DFT results

When SrMg2Pd2 in #139 is calculated with DFT (r2SCAN), the volume of the conventional unit cell (10 atoms) is 221.1 Å³.

When BaCuSi in #194 is calculated with DFT (PBEsol), the unit cell volume is 145.0 Å³ and the number of atoms in the cell is 6.

When Pb2SnTiO6 in #123 is calculated with SevenNet-0+D3(BJ) (machine-learned potential), the volume of the unit cell (Z = 1) is 130.7 Å³.

We ran hybrid DFT (HSE06) on Pd2AuIn3 in P-3m1 and found that its cell volume V is 109.9 Å³ and its number of atoms in the cell is 6.